According to r2SCAN, YRh2GeSi (space group P4/nmm) has a cell volume of 168.0 Å³ and a number of atoms in the cell of 10.
According to r2SCAN, rhombohedral ThGe2O6 (space group R32) has a cell volume (hexagonal axes) of 307.8 Å³ and a number of atoms in the cell of 27.
According to HSE06, tetragonal YAlOSe2 (space group P4/nmm) has a cell volume (10 atoms) of 190.9 Å³ and a volume per atom of 19.09 Å³.
According to CHGNet 0.3.0+D3(BJ) (machine-learned potential), orthorhombic Nb2O5 (space group Cmcm) has a cell volume of 407.4 Å³ and a number of formula units Z of 4.
According to LDA, BaSrPd2Ga2 (space group P-3m1) (remark: doubtful: it relaxed to a cell whose proportions differ from the given one's by over 8%) has a cell volume (6 atoms) of 142.8 Å³.
At the MACE-MPA-0 (machine-learned potential) level, rhombohedral NaScTiPbO6 (space group R3) shows a cell volume (hexagonal axes) of 376.7 Å³ and a number of atoms in the cell of 30.
At the PBEsol level, cubic Yb4Ag3PtSb4 (space group P-43m) shows a cell volume of 292.3 Å³, a number of formula units Z of 1 and a volume per atom of 24.36 Å³.
According to SevenNet-l3i5 (machine-learned potential), NbIr (space group P4/mmm) has a cell volume (2 atoms) of 32.42 Å³ and a volume per atom of 16.21 Å³.
At the r2SCAN level, tetragonal CaZr(AsO4)(PO4) (space group I-4m2) shows a cell volume (24 atoms) of 283.4 Å³.
According to r2SCAN, Ni4CuSn5 (space group P4/m) has a cell volume of 165.4 Å³, a number of formula units Z of 1 and a volume per atom of 16.54 Å³.
According to r2SCAN, CsTh2(PO4)3 (space group C2/c) has a cell volume of 1003 Å³ and a number of formula units Z of 4.
At the PBEsol level, hexagonal UPd2Ga3 (space group P6/mmm) (remark: not the ground state) shows a cell volume of 101.5 Å³ and a number of atoms in the cell of 6.
According to RPBE, tetragonal Ga3PSb2 (space group I-4m2) has a cell volume of 337.1 Å³ and a number of formula units Z of 2.
At the r2SCAN level, hexagonal Y2CoAl3 (space group P6_3/mmc) shows a cell volume (12 atoms) of 226.6 Å³ and a volume per atom of 18.88 Å³.
According to r2SCAN, monoclinic Ti5Rh6Ge (space group P2/m) has a cell volume (12 atoms) of 174.1 Å³.
According to MS-PBEl, hexagonal Sc3Ir2Ag3 (space group P-62m) has a cell volume (Z = 1) of 147.9 Å³ and a volume per atom of 18.49 Å³.
At the PBEsol level, RuWO4 (space group Cmmm) shows a cell volume of 128.3 Å³, a number of atoms in the cell of 12 and a volume per atom of 10.69 Å³.
According to r2SCAN+rVV10, orthorhombic Ag2SnSiTe4 (space group Fmm2) has a cell volume (32 atoms) of 995.5 Å³.
At the PBEsol level, tetragonal TaRh3 (space group I4/mmm) shows a cell volume (Z = 4) of 228.4 Å³.
At the r2SCAN level, tetragonal GeO2 (space group I-4m2) shows a cell volume of 410.6 Å³ and a number of atoms in the cell of 24.
According to r2SCAN, tetragonal Sr2LaTe3 (space group I4/mmm) has a cell volume of 433.8 Å³ and a number of formula units Z of 2.
According to r2SCAN+U, rhombohedral BiFeO3 (space group R-3) has a cell volume (hexagonal axes) of 468.0 Å³ and a number of formula units Z of 6.
According to r2SCAN, cubic K3Bi has a cell volume (Z = 4) of 637.7 Å³.
According to r2SCAN, Cu2MgGeSe2S2 (space group C2) has a cell volume of 333.8 Å³ and a number of formula units Z of 2.
At the PBEsol level, tetragonal ScPt2Zn (space group P4/mmm) shows a cell volume (4 atoms) of 62.47 Å³ and a volume per atom of 15.62 Å³.
At the r2SCAN level, monoclinic GeTaN3 (space group P2_1/m) shows a cell volume of 244.4 Å³ and a number of formula units Z of 4.
According to BEEF-vdW, tetragonal Mn4VFeGe2N2 (space group I422) (remark: doubtful) has a cell volume (Z = 2) of 225.4 Å³.
At the r2SCAN level, rhombohedral Mg4Rh3Cu (space group R-3m) shows a cell volume (hexagonal axes) of 353.3 Å³, a number of formula units Z of 3 and a volume per atom of 14.72 Å³.
At the LDA level, NiAs-type TiTe shows a cell volume (Z = 2) of 80.99 Å³.
At the PET-OMAD-S (machine-learned potential) level, CaWO3 (space group Pm-3m) shows a cell volume of 60.97 Å³ and a number of formula units Z of 1.
At the r2SCAN level, tetragonal Y2Pt9Ge (space group P4/mmm) shows a cell volume of 198.5 Å³ and a number of formula units Z of 1.
At the r2SCAN+rVV10 level, cubic TlBa2TaO6 (space group Fm-3m) shows a cell volume of 593.2 Å³ and a number of formula units Z of 4.